DFT results

Crystal  Space group  System  Theory  on-site magnetic moment μ of the outermost Fe atoms [μ_B]
FeIr4  I4/m  (121) surface, ending in FeIr4 over FeIr4  DFT-r2SCAN  3.40